Computed values

At the r2SCAN level, the 151Eu Mössbauer spectrum of EuHCl (P4/nmm) shows an isomer shift against EuF3 (Eu) of -12.8 mm/s, a quadrupole coupling (Eu) of 2.12 mm/s, a field gradient Vzz (Eu) of 1.69 ×10²¹ V/m² and a field gradient's asymmetry (Eu) of 0.00.

At the r2SCAN level, CsC10 (No. 204) (at 600 K) shows a median free path (heat carriers) of 11 nm, a median speed (heat carriers) of 1.4 km/s and a median lifetime (heat carriers) of 9.2 ps.

According to r2SCAN, Rh2Mg2Ca (No. 127) has an interband ε2 (0.5 eV) of 46, an interband ε2 (0.75 eV) of 47, an interband ε2 (1 eV) of 37, an interband ε2 (1.25 eV) of 27, an interband ε2 (1.5 eV) of 19 and an interband ε2 (2 eV) of 15.

At the r2SCAN level, V3SiC2 (No. 194) shows a mean Bader basin volume (V) of 8.3 Å³, a mean Bader basin volume (Si) of 17.0 Å³ and a mean Bader basin volume (C) of 10.4 Å³.

At the r2SCAN level, HfNaKS3 (No. 12) shows a mean electron mass of 0.99 electron masses.

According to r2SCAN, PtNi2Sc4 (No. 166) has an interband ε2 (0.5 eV) of 56, an interband ε2 (0.75 eV) of 51, an interband ε2 (1 eV) of 36, an interband ε2 (1.25 eV) of 25, an interband ε2 (1.5 eV) of 18 and an interband ε2 (2 eV) of 12.

According to r²SCAN+U, Ti3LaO7 (No. 11) has a net moment of 0.0 μB per atom.

At the r2SCAN level, Fe2GeO5 (No. 15) shows a net moment of 0.0 μB per atom.